First-principles data

r2SCAN run on Sr2Pt4Zn3Ge (P-4m2) finished: shear modulus μ = 23.2 GPa, Young's modulus = 64.6 GPa, Poisson's coefficient ν = 0.40, calculated density = 10.4 g cm⁻³, hydrostatic bulk modulus = 101 GPa, universal anisotropy index A^U = 1.3
the RPA on the spins' coupling (on r2SCAN+U's orbitals) run on Cu₂CoSiO₅ (C2/m) (remark: too small to rank the orders) finished: FM stabilisation energy in the random-phase approximation (RPA) = -3 meV per magnetic atom